Simulation summary

According to r2SCAN+U+rVV10, Tl2CoBr4 (P21/m) has a magnetic moment of 0.00 μB per formula unit. At the r2SCAN+U level, 4H-SrMnO3 (P63/mmc) shows a magnetic moment of 0.00 μB per formula unit. At the r2SCAN+D4 level, Bi1 Lu2 S6 Sb1 (R3, rhombohedral) shows a magnetic moment of 0.00 μB per formula unit. At the r2SCAN+U level, Ba2Mn2AlF11 (P32) shows a magnetic moment of 0.00 μB per formula unit. At the PBEsol+SOC level, Mn1 Pd6 Zr1 (P4/mmm, tetragonal) (remark: other calculations of this phase find no net moment) shows a magnetic moment of 4.19 μB per formula unit. According to r2SCAN+U+rVV10, RbZnTiCl6 (C2) has a magnetic moment of 0.00 μB per formula unit. At the DFT (r2SCAN) level, F1 K1 Mn4 O5 (P-4m2, tetragonal) shows a magnetic moment of 0.00 μB per formula unit. At the r2SCAN+rVV10 level, Al6 Rb7 Si6 (I4mm, tetragonal) shows a magnetic moment of 0.00 μB per formula unit. At the r2SCAN+rVV10 level, Lu2CI2 (P3m1) shows a magnetic moment of 0.00 μB per formula unit. According to DFT (r2SCAN), C1 F2 Ho2 (P-3m1, trigonal) (remark: other calculations of this phase find no net moment) has a magnetic moment of 8.0 μB per formula unit. According to DFT (r2SCAN), Ge1 Mo1 (P213, cubic) has a magnetic moment of 0.00 μB per formula unit. At the DFT (r2SCAN) level, Ga1 Pd1 Sc1 (Pnma, orthorhombic) shows a magnetic moment of 0.00 μB per formula unit. According to DFT (r2SCAN), Nb1 O4 V1 (Cmmm, orthorhombic) has a magnetic moment of 0.00 μB per formula unit. At the DFT (PBEsol) level, tetragonal SrRuO3 (I4/mcm, tetragonal) shows a magnetic moment of 1.63 μB per formula unit. According to DFT (PBE), MoFeP (Pnma) has a magnetic moment of 0.00 μB per formula unit. According to DFT (r2SCAN), As4 Be1 Pb2 Zn1 (I-4, tetragonal) has a magnetic moment of 0.00 μB per formula unit. At the r2SCAN+rVV10 level, HfRuSi (P-62m) shows a magnetic moment of 0.00 μB per formula unit. According to DFT (r2SCAN), Fe1 N2 Si1 (Cc, monoclinic) has a magnetic moment of 0.00 μB per formula unit. At the DFT (r2SCAN) level, H5 Ti4 (I41/amd, tetragonal) shows a magnetic moment of 0.00 μB per formula unit. At the DFT (r2SCAN) level, Li2 Sn1 (P6/mmm, hexagonal) shows a magnetic moment of 0.00 μB per formula unit. At the DFT (r2SCAN) level, Nb2BC (Cmcm) shows a magnetic moment of 0.00 μB per formula unit. According to AM05+U, Cr1 Cu2 In1 O4 (C2/m, monoclinic) (remark: not the ground state) has a magnetic moment of 0.00 μB per formula unit. At the PBE0 level, ilmenite CoTiO3 (remark: other calculations of this phase find no net moment) shows a magnetic moment of 3.0 μB per formula unit. At the DFT (r2SCAN) level, DyIrSi3 (I4mm) (remark: other calculations of this phase find no net moment) shows a magnetic moment of 4.67 μB per formula unit. According to DFT (PBE), Ca3Mn2Zn2As4 (C2/m) has a magnetic moment of 0.00 μB per formula unit. At the DFT-LDA level, Ag5 Mn1 (Cmmm, orthorhombic) (remark: another spin order may be lower) shows a magnetic moment of 4.16 μB per formula unit. At the PBE+U level, MgGd4Co (F-43m) (remark: another spin order may be lower) shows a magnetic moment of 30.07 μB per formula unit. According to DFT (r2SCAN), In3 Mn1 Ni12 (P4/mmm, tetragonal) has a magnetic moment of 8.49 μB per formula unit. At the optB86b-vdW level, Bi1 In1 Te1 (P-3m1, trigonal) shows a magnetic moment of 0.00 μB per formula unit. At the DFT (r2SCAN) level, Co1 Mn1 O3 (R-3, rhombohedral) shows a magnetic moment of 0.00 μB per formula unit. At the DFT (r2SCAN) level, Sc3Cl4 (P21/m) (remark: the magnetic order is undecided) shows a magnetic moment of 1.00 μB per formula unit. According to DFT-LDA, Cd1 F6 Rh1 (R-3, rhombohedral) has a magnetic moment of 1.00 μB per formula unit.